{"formula": "monoclinic ZrLi₂O₃", "sg": "#15", "xc": "LAK", "unit cell volume (Z = 4) [Å³]": 250.1}
{"formula": "trigonal Hg₂ZnSeTe₂", "sg": "#156", "xc": "DFT-PBEsol", "volume of the unit cell (6 atoms) [Å³]": 182.2}
{"formula": "Mn2GaB2", "sg": "Cmmm", "xc": "DFT-PBE", "volume of the conventional unit cell (10 atoms) [Å³]": 93.35}
{"formula": "tetragonal Cd₄Pd₂Ba", "sg": "#136", "xc": "DFT (r2SCAN)", "conventional cell volume (Z = 2) [Å³]": 317.2, "volume per atom [Å³]": 22.66}
{"formula": "tetragonal In₂Ni₉Dy", "sg": "#127", "xc": "DFT (r2SCAN)", "unit-cell volume [Å³]": 320.4, "number of atoms in the cell": 24}
{"formula": "monoclinic Ba₃Si₂As₄", "sg": "#15", "xc": "DFT (r2SCAN)", "volume of the unit cell (36 atoms) [Å³]": 1106, "volume per atom [Å³]": 30.72}
{"formula": "cubic MoNa₂O₄", "xc": "BLYP", "conventional cell volume [Å³]": 805.2, "number of formula units Z": 8}
{"formula": "monoclinic ZrHf₃N", "sg": "#12", "xc": "DFT (r2SCAN)", "cell volume [Å³]": 375.4, "number of atoms in the cell": 20}
{"formula": "monoclinic Nb₅C₂", "sg": "#15", "xc": "DFT (r2SCAN)", "unit-cell volume (28 atoms) [Å³]": 414.4}
{"formula": "tetragonal Cu₃YBa₂O₆", "xc": "DFT (r2SCAN)", "unit cell volume [Å³]": 176.0, "number of formula units Z": 1, "volume per atom [Å³]": 14.67}
{"formula": "trigonal CdAs₂O₆", "sg": "#162", "xc": "DFT (LDA)", "volume of the unit cell [Å³]": 98.88, "number of atoms in the cell": 9, "volume per atom [Å³]": 10.99}
{"formula": "rhombohedral ZnSiN₂", "sg": "#160", "xc": "PET-MAD-S 1.6 (machine-learned potential)", "cell volume V (hexagonal axes, 12 atoms) [Å³]": 125.3}
{"formula": "tetragonal Ni₆PtMn", "sg": "#123", "xc": "DFT (LDA)", "remark": "doubtful", "unit cell volume [Å³]": 86.87, "number of formula units Z": 1}
{"formula": "hexagonal ReB₂", "xc": "DFT (LDA)", "volume of the unit cell (6 atoms) [Å³]": 52.80}
{"formula": "orthorhombic Mg₂C₃", "sg": "#58", "xc": "DFT (r2SCAN)", "conventional cell volume (10 atoms) [Å³]": 124.8, "volume per atom [Å³]": 12.47}
{"formula": "BaTi3SbAs3", "sg": "Fmmm", "xc": "r2SCAN+rVV10", "volume of the unit cell [Å³]": 1391, "number of atoms in the cell": 64}